TiRe(100)/lanthanum oxytelluride (101) interface by r²SCAN+rVV10 (remark: this method failed a lab check: work of separation) -> W_sep 1.66 J/m²
olivine-type Mg2SiSe4 by r²SCAN -> average frequency weighted by the Mg partial VDOS 206 cm^-1, average frequency weighted by the Si partial VDOS 367 cm^-1, average frequency weighted by the Se partial VDOS 144 cm^-1
VNi14Ge [P4/mmm] by r²SCAN -> V-3d N(EF) per eV per V atom 0.88, Ni-3d N(EF) per eV per Ni atom 1.20, Ge-4s N(EF) per eV per Ge atom 0.023, Ge-4p N(EF) per eV per Ge atom 0.30
Hg2Sb3Cl [C2/c, No. 15] by r²SCAN+rVV10 -> average volume per atom 31 A^3/atom
magnesium fluoride (101)/triclinic HZO(110) [baddeleyite (110)] stack by r²SCAN+rVV10 with HSE06 band edges -> barrier height for holes going from the film to the substrate -2.71 eV, barrier height for electrons going from the substrate to the film 1.56 eV
zinc vanadium oxide (Zn4V2O9) [P2_1, No. 4], p-type conduction by r²SCAN with spin–orbit coupling -> thermoelectric power (TEP) at 900 K with doping of 1e+18 per cubic centimetre 762 μV/K, thermoelectric power (TEP) at 900 K with doping of 1e+19 per cubic centimetre 564 μV/K, thermoelectric power (TEP) at 900 K with doping of 1e+20 per cubic centimetre 365 μV/K, thermoelectric power (TEP) at 900 K with doping of 1e+21 per cubic centimetre 162 μV/K
F-43m InSb(110) on Fm-3m Na2O(110) by r²SCAN+rVV10 with HSE06 band edges -> barrier height for holes going from the film to the substrate 2.04 eV, barrier height for electrons going from the substrate to the film -1.47 eV
C2H6BaN8O4 [C2/c, No. 15], conduction-band electrons by HSE06 with spin–orbit coupling -> (PF/τ)_max (300 K) 9.8 ×10¹⁰ W/(m K² s), (PF/τ)_max (600 K) 13 ×10¹⁰ W/(m K² s), (PF/τ)_max (900 K) 13 ×10¹⁰ W/(m K² s)
Fe7Zn [I4/mmm], (110) surface, ending in 4 Fe over Fe3Zn by r²SCAN -> work function 3.8 eV
ZrTiGe2O8 [Immm, No. 71] by r²SCAN -> lattice constant a 5.967 Å, b-axis length 6.450 Å, c 6.578 Å, density ρ 5.409 g/cc, avg. NN distance rNN 1.926 Å
Nb-Ni-Ir compound Nb2NiIr5 [Amm2, No. 38] by r²SCAN -> theoretical band gap in the presence of spin-orbit coupling 0.00 eV
Pb2PtO2F2 [I4/mmm, No. 139], lattice fixed to that of Ba2PtO2F2 by GGA-PBEsol -> density of electronic states g(E) within roughly 0.2 eV on either side of the Fermi level 0.464 states/eV per atom